{"formula": "NbRhAs2", "sg": "Pnma", "xc": "r2SCAN meta-GGA", "average Bader charge of Nb [e]": 1.27, "average Bader charge of Rh [e]": -0.28, "average Bader charge of As [e]": -0.50}
{"formula": "BaSr14Mg", "sg": "Amm2, No. 38", "xc": "r2SCAN meta-GGA", "average Bader charge of Ba [e]": 0.51, "average Bader charge of Sr [e]": 0.09, "average Bader charge of Mg [e]": -1.77}
{"formula": "Nb4NiB", "sg": "P4/mcc, No. 124", "xc": "r2SCAN meta-GGA", "average Bader charge of Nb [e]": 0.64, "average Bader charge of Ni [e]": -1.12, "average Bader charge of B [e]": -1.44}
{"formula": "LaPtZn2Ge", "sg": "Imm2, No. 44", "xc": "r2SCAN meta-GGA", "average Bader charge of La [e]": 1.58, "average Bader charge of Pt [e]": -1.18, "average Bader charge of Zn [e]": 0.03, "average Bader charge of Ge [e]": -0.46}
{"formula": "MnIn2HfO6", "sg": "R3, No. 146", "xc": "r²SCAN+U", "average Bader charge of Mn [e]": 1.54, "average Bader charge of In [e]": 1.96, "average Bader charge of Hf [e]": 2.69, "average Bader charge of O [e]": -1.36}
{"formula": "Ag2BiPuSe4", "sg": "P2/m, No. 10", "xc": "r2SCAN meta-GGA", "average Bader charge of Ag [e]": 0.41, "average Bader charge of Bi [e]": 1.13, "average Bader charge of Pu [e]": 1.72, "average Bader charge of Se [e]": -0.92}
{"formula": "Cs3Cu2HgCl9", "sg": "P-3m1, No. 164", "xc": "r²SCAN+U+rVV10", "average Bader charge of Cs [e]": 0.87, "average Bader charge of Cu [e]": 0.91, "average Bader charge of Hg [e]": 0.95, "average Bader charge of Cl [e]": -0.60}
{"formula": "MnBr2·2H2O", "sg": "C2/m, No. 12", "xc": "r²SCAN+U+rVV10", "average Bader charge of Mn [e]": 1.47, "average Bader charge of O [e]": -1.26, "average Bader charge of H [e]": 0.62, "average Bader charge of Br [e]": -0.71}
{"formula": "Ta2CoIrGe2", "sg": "Pm, No. 6", "xc": "r2SCAN meta-GGA", "average Bader charge of Ta [e]": 1.48, "average Bader charge of Co [e]": -0.92, "average Bader charge of Ir [e]": -1.64, "average Bader charge of Ge [e]": -0.20}
{"formula": "SrAc2H8", "sg": "Immm, No. 71", "xc": "r2SCAN meta-GGA", "average Bader charge of Sr [e]": 1.52, "average Bader charge of Ac [e]": 2.00, "average Bader charge of H [e]": -0.69}
{"formula": "La2MgGe6", "sg": "C2/m", "xc": "r2SCAN meta-GGA", "average Bader charge of La [e]": 1.48, "average Bader charge of Mg [e]": 1.57, "average Bader charge of Ge [e]": -0.76}
{"formula": "MgZrMo3O12", "sg": "Pna2_1, No. 33", "xc": "r2SCAN meta-GGA", "average Bader charge of Mg [e]": 1.79, "average Bader charge of Zr [e]": 2.78, "average Bader charge of Mo [e]": 2.77, "average Bader charge of O [e]": -1.07}
{"formula": "Rb3PaU3Te8", "sg": "R-3m, No. 166", "xc": "r²SCAN+rVV10", "average Bader charge of Rb [e]": 0.79, "average Bader charge of Pa [e]": 1.91, "average Bader charge of U [e]": 1.72, "average Bader charge of Te [e]": -1.18}
{"formula": "SrMgAuGe2", "sg": "I-4m2, No. 119", "xc": "r2SCAN meta-GGA", "average Bader charge of Sr [e]": 1.39, "average Bader charge of Mg [e]": 1.57, "average Bader charge of Au [e]": -1.04, "average Bader charge of Ge [e]": -0.96}
{"formula": "C6H8FeKN3O10", "sg": "P2/c", "xc": "r²SCAN+U+rVV10", "average Bader charge of K [e]": 0.89, "average Bader charge of Fe [e]": 1.59, "average Bader charge of C [e]": 1.49, "average Bader charge of O [e]": -1.27, "average Bader charge of N [e]": -1.29, "average Bader charge of H [e]": 0.64}
{"formula": "V8Rh", "sg": "I4/mmm, No. 139", "xc": "r2SCAN meta-GGA", "average Bader charge of V [e]": 0.20, "average Bader charge of Rh [e]": -1.56}
{"formula": "FeTaSe2", "sg": "P2_1/c, No. 14", "xc": "r²SCAN+rVV10", "average Bader charge of Fe [e]": 0.27, "average Bader charge of Ta [e]": 1.32, "average Bader charge of Se [e]": -0.80}
{"formula": "LuAg2", "sg": "I4/mmm", "xc": "r2SCAN meta-GGA", "average Bader charge of Lu [e]": 1.62, "average Bader charge of Ag [e]": -0.81}
{"formula": "Pd2AuIn2", "sg": "P4/mbm, No. 127", "xc": "r2SCAN meta-GGA", "average Bader charge of Pd [e]": -0.55, "average Bader charge of Au [e]": -0.41, "average Bader charge of In [e]": 0.75}
{"formula": "Rb3VS3", "sg": "P2_1/c, No. 14", "xc": "r²SCAN+rVV10", "average Bader charge of Rb [e]": 0.80, "average Bader charge of V [e]": 1.44, "average Bader charge of S [e]": -1.28}
{"formula": "C16H28Cl2N4NiO8", "sg": "P-1, No. 2", "xc": "r²SCAN+rVV10", "average Bader charge of N [e]": -1.25, "average Bader charge of H [e]": 0.07, "average Bader charge of Ni [e]": 1.01, "average Bader charge of C [e]": 0.25, "average Bader charge of O [e]": -1.06, "average Bader charge of Cl [e]": 3.30}
{"formula": "CsCrP2S7", "sg": "C2, No. 5", "xc": "r2SCAN meta-GGA", "average Bader charge of Cs [e]": 0.87, "average Bader charge of Cr [e]": 1.42, "average Bader charge of P [e]": 1.60, "average Bader charge of S [e]": -0.78}
{"formula": "AgAl", "sg": "P-6m2", "xc": "r2SCAN meta-GGA", "average Bader charge of Ag [e]": -0.67, "average Bader charge of Al [e]": 0.67}
{"formula": "Ti3CTe", "sg": "Cmcm, No. 63", "xc": "r2SCAN meta-GGA", "average Bader charge of Ti [e]": 1.24, "average Bader charge of C [e]": -2.20, "average Bader charge of Te [e]": -1.52}
{"formula": "CuScZrS4", "sg": "Imma, No. 74", "xc": "r2SCAN meta-GGA", "average Bader charge of Cu [e]": 0.63, "average Bader charge of Sc [e]": 1.85, "average Bader charge of Zr [e]": 2.18, "average Bader charge of S [e]": -1.17}
{"formula": "SrPdBi", "sg": "I41md", "xc": "r²SCAN+rVV10", "average Bader charge of Sr [e]": 1.43, "average Bader charge of Pd [e]": -0.82, "average Bader charge of Bi [e]": -0.61}
{"formula": "CuNbN2", "sg": "R-3m", "xc": "r2SCAN meta-GGA", "average Bader charge of Cu [e]": 0.59, "average Bader charge of Nb [e]": 2.48, "average Bader charge of N [e]": -1.53}
{"formula": "Sr5Cu2In", "sg": "I4/mcm, No. 140", "xc": "r2SCAN meta-GGA", "average Bader charge of Sr [e]": 1.16, "average Bader charge of Cu [e]": -1.55, "average Bader charge of In [e]": -2.72}
{"formula": "CaPdTe", "sg": "P63mc", "xc": "r2SCAN meta-GGA", "average Bader charge of Ca [e]": 1.46, "average Bader charge of Pd [e]": -0.66, "average Bader charge of Te [e]": -0.80}
{"formula": "SbP2O6", "sg": "Cmcm", "xc": "r2SCAN meta-GGA", "average Bader charge of Sb [e]": 1.55, "average Bader charge of P [e]": 3.88, "average Bader charge of O [e]": -1.55}
{"formula": "Sc3Au4Ga2", "sg": "C2/m, No. 12", "xc": "r2SCAN meta-GGA", "average Bader charge of Sc [e]": 1.65, "average Bader charge of Au [e]": -1.28, "average Bader charge of Ga [e]": 0.09}
{"formula": "Ba6NiAu2", "sg": "Pnnm, No. 58", "xc": "r2SCAN meta-GGA", "average Bader charge of Ba [e]": 0.85, "average Bader charge of Ni [e]": -1.67, "average Bader charge of Au [e]": -1.71}